First-principles data

Ni2Pt3O8 in C2/m by HSE06 → calculated smallest direct gap 2.90 eV, calculated band gap with SOC 2.86 eV
orthorhombic Rh3Nb13 in #38 by r2SCAN → spectral width of the indefinite-permittivity range 0.00 eV, mean imaginary part of the interband dielectric function from 800 to 2500 nm 73
3R-InCuO2, +3.6% shear strain between [11-20] and [1-100] by PET-MAD-S 1.6 (machine-learned potential) → lowest optical phonon frequency at Γ (imaginary shown as negative) 122.8 cm^-1
tetragonal MgHf in #129 by PBEsol → DOS near E_F (about ±0.2 eV) 0.517 states/eV per atom, mean magnitude of the group velocity on the Fermi surface 4.318 10⁵ m/s, Drude plasma energy ħω_p averaged over directions 3.982 eV, ħω_p,ab 4.400 eV, c-axis Drude plasma frequency 2.974 eV, bulk resistivity × MFP, directional mean 18.80 10⁻¹⁶ Ω m²
triclinic Y2SrSi3O10 in #2, Li on the Sr site, in the growth that favours it most by r2SCAN with HSE06 band edges (remark: further charges may be stable) → formation energy at the VBM for charge state 0 1.87 eV, formation energy at the VBM for charge state -1 3.68 eV
Sr3Th3PuN8 in R-3m by r2SCAN → effective mass of holes in the a–b plane 2.7 m_e, c-axis hole effective mass 5.5 m_e
Sr2MgBi2 in Cmc21 by r2SCAN+rVV10 → average on-site force constant of Sr 57 N/m, average on-site force constant of Mg 63 N/m, average on-site force constant of Bi 75 N/m
triclinic YPTeSe3 in #2 by r2SCAN+rVV10 → 4p orbital population per Se atom (occupied states) 4.4, Se 4p-band center vs. VBM (occupied states) -2.82 eV
Sr2CuH6 in I4/mmm by r2SCAN → R(450 nm) 11 %, R(550 nm) 11 %, R(633 nm) 46 %, R(650 nm) 51 %
La2NiRh4P3 in P-4m2 by r2SCAN + spin-orbit coupling → magnetic anisotropy constant K -0.19 MJ/m³, anisotropy energy E_ani -0.20 meV per magnetic atom
GaAs, interstitial F (F_{i}) diffusion, singly negative by HSE06 → 3D migration barrier 1.03 eV
P-3m1 Ta2C(0001) on P63/mmc MoTe2(0001) by r2SCAN+rVV10 (remark: this method failed a lab check: work of separation) → work of separation W_sep 1.71 J m⁻²
hexagonal In3AuY3Ge2 in #189 by r2SCAN → 5p orbital population per In atom (occupied states) 2.2, occupied In 5p band center relative to the Fermi level -3.71 eV, 4s orbital population per Ge atom (occupied states) 1.3, occupied Ge 4s band center relative to the Fermi level -8.99 eV, 4p orbital population per Ge atom (occupied states) 3.0, occupied Ge 4p band center relative to the Fermi level -3.08 eV
Ag2Sn3I8 in C2/m by r2SCAN+rVV10 → EFG V_zz (Ag) 12.8 ×10²¹ V/m², EFG asymmetry parameter η at the Ag site 0.02
amorphous W61Ni39 by r2SCAN (remark: a learned potential made the glass; some cells are partly ordered) → DC electrical resistivity at room temperature in the Kubo–Greenwood formalism 137 uOhm cm
orthorhombic CrTlO3 in #62 by r2SCAN+U → E(VB) − E(VB−1) in the spin channel of the valence-band maximum 0.04 eV